DFT results

[r²SCAN+rVV10] Cs2ZrTe3 [Cmcm]: elastic constant (C44) = 11.0 GPa, elastic constant (C55) = 1.6 GPa, elastic constant (C66) = 1.9 GPa
[r²SCAN+U] CuFe2(AsO4)2(OH)2 [P-1]: elastic constant (C45) = 5.9 GPa, elastic constant (C46) = 3.9 GPa, elastic constant (C56) = 2.6 GPa
[r²SCAN+rVV10] BaCeS3 [Pnma]: elastic constant (C11) = 93.3 GPa, elastic constant (C12) = 36.0 GPa, elastic constant (C13) = 54.2 GPa, elastic constant (C22) = 104 GPa, elastic constant (C23) = 43.3 GPa, elastic constant (C33) = 74.4 GPa
[r²SCAN] Pd3Pt7 [C2/m]: elastic constant (C44) = 78.4 GPa, elastic constant (C55) = 47.2 GPa, elastic constant (C66) = 75.8 GPa, elastic constant (C15) = 10.9 GPa
[r²SCAN] V2RuPt [C2/m]: elastic constant (C11) = 389 GPa, elastic constant (C12) = 147 GPa, elastic constant (C13) = 188 GPa, elastic constant (C22) = 421 GPa, elastic constant (C23) = 143 GPa, elastic constant (C33) = 393 GPa
[r²SCAN] Sr2PtCuIn4 [Amm2]: elastic constant (C11) = 93.0 GPa, elastic constant (C12) = 51.9 GPa, elastic constant (C13) = 24.9 GPa, elastic constant (C22) = 102 GPa, elastic constant (C23) = 41.1 GPa, elastic constant (C33) = 61.7 GPa
[r²SCAN+U+rVV10] BiFe2Si2O9 [P1]: elastic constant (C45) = -1.3 GPa, elastic constant (C46) = 6.5 GPa, elastic constant (C56) = 0.2 GPa
[r²SCAN] Sr2NiRuIn4 [Amm2]: elastic constant (C44) = 27.7 GPa, elastic constant (C55) = 28.8 GPa, elastic constant (C66) = 51.7 GPa
[r²SCAN] ordered Cd0.5Zn0.5S [Pna2_1]: elastic constant (C11) = 101 GPa, elastic constant (C12) = 56.3 GPa, elastic constant (C13) = 45.0 GPa, elastic constant (C22) = 103 GPa, elastic constant (C23) = 47.5 GPa, elastic constant (C33) = 119 GPa
[r²SCAN] Pd13Si2 [P-1]: elastic constant (C45) = 10.7 GPa, elastic constant (C46) = 11.8 GPa, elastic constant (C56) = -4.4 GPa